First-principles data

crystal & symmetry & method & remark & result \\
\hline
YTiC$_4$ & Pmmm & SevenNet-0 (machine-learned potential) & - & unit cell volume 56.43 Å³; number of atoms in the cell 6; volume per atom 9.405 Å³ \\
PtBe$_{12}$ & I4/mmm & r2SCAN & - & unit cell volume (26 atoms) 218.4 Å³ \\
LiMnFe4O8 & C2/m & PBE+U & - & unit cell volume 299.6 Å³; number of atoms in the cell 28 \\
MnIr2In4 & R-3m & PBEsol & not the ground state & unit cell volume (hexagonal axes) 386.2 Å³; number of atoms in the cell 21 \\
Mn$_2$RhPt & P4/mmm & PBE & - & unit cell volume 55.88 Å³; number of atoms in the cell 4 \\
InRhF$_6$ & R$\bar{3}$ & r2SCAN+U & - & unit cell volume (hexagonal axes) 313.4 Å³; number of atoms in the cell 24 \\
Li$_4$Ti$_3$Cr$_5$O$_{16}$ & Cm & PBE+U & - & unit cell volume 576.2 Å³; number of atoms in the cell 56 \\
CsNaBi$_3$ & Fmmm & PBEsol & - & unit cell volume (40 atoms) 1632 Å³ \\
CoNiP & P4/nmm & r2SCAN & - & unit cell volume 65.70 Å³; number of formula units Z 2; volume per atom 10.95 Å³ \\
TiVN$_2$ & R$\bar{3}$m & r2SCAN & - & unit cell volume (hexagonal axes) 111.4 Å³; number of atoms in the cell 12 \\
Li2Hg2PSb & R3m & SevenNet-0 (machine-learned potential) & doubtful: it relaxed to a cell whose proportions differ from the given one's by over 8% & unit cell volume (hexagonal axes, 18 atoms) 410.0 Å³; volume per atom 22.78 Å³ \\
Li$_2$PdAl & F$\bar{4}$3m & PET-OMAD-S (machine-learned potential) & - & unit cell volume 219.7 Å³; number of atoms in the cell 16 \\
NaCa$_2$V$_3$O$_{10}$ & P4/mmm & r2SCAN & - & unit cell volume (Z = 1) 190.5 Å³; volume per atom 11.91 Å³ \\
Li$_2$LaAlS$_4$ & I$\bar{4}$2m & r2SCAN & - & unit cell volume 319.7 Å³; number of formula units Z 2; volume per atom 19.98 Å³ \\
ZrVAs2 & P63mc & r2SCAN+D3(BJ) & not the ground state & unit cell volume 148.5 Å³; number of atoms in the cell 8; volume per atom 18.56 Å³ \\
CdZnSeTe & R3m & Stillinger-Weber (force field) & - & unit cell volume (hexagonal axes, 12 atoms) 336.8 Å³; volume per atom 28.07 Å³ \\
V$_6$SnSi & Pm$\bar{3}$ & r2SCAN & - & unit cell volume 111.3 Å³; number of formula units Z 1 \\
Gd2ZrO5 & P21/c & r2SCAN & - & unit cell volume (Z = 4) 443.2 Å³; volume per atom 13.85 Å³ \\
CaLa$_2$N & R$\bar{3}$m & r2SCAN+rVV10 & - & unit cell volume (hexagonal axes) 360.6 Å³; number of formula units Z 3 \\
rhombohedral lanthanum gallate & - & PBEsol & - & unit cell volume (hexagonal axes) 351.1 Å³; number of atoms in the cell 30 \\
Hf$_2$ZrSiO$_8$ & Cmm2 & r2SCAN & - & unit cell volume (Z = 2) 270.5 Å³ \\
BaMgSi & P4/nmm & WC & - & unit cell volume (Z = 2) 164.7 Å³ \\
face-centered cubic elemental silver & - & PBE+D3(BJ) & - & unit cell volume (4 atoms) 67.42 Å³ \\
In$_3$NPAs & P3m1 & LDA & - & unit cell volume 132.8 Å³; number of formula units Z 1 \\